r2SCAN+rVV10 predicts that IrSSb [No. 29] has a volume of the conventional unit cell (Z = 4) of 221.9 Å³.
SOGGA predicts that Ba₅Cd [No. 12] has a unit cell volume (12 atoms) of 597.8 Å³.
r2SCAN+rVV10 predicts that Fe₄O₁₁P₂ [No. 2] has a unit cell volume (Z = 1) of 177.3 Å³.
DFT-PBEsol gives C15 CaIr₂ [No. 227] a unit-cell volume of 420.4 Å³ and a number of formula units Z of 8.
r2SCAN+D3(BJ) gives NbSTe [No. 187] a unit cell volume (Z = 2) of 136.4 Å³ and a volume per atom of 22.74 Å³.
PET-MAD-S 1.6 (machine-learned potential) gives Nb₃Ta₂ [No. 69] a cell volume V (20 atoms) of 364.3 Å³.
DFT-PBEsol gives GeHfO₄ [No. 65] a unit cell volume (Z = 2) of 132.6 Å³.
DFT (r2SCAN) predicts that Ga₂SSe₂ [No. 9] has a cell volume of 487.6 Å³ and a number of atoms in the cell of 20.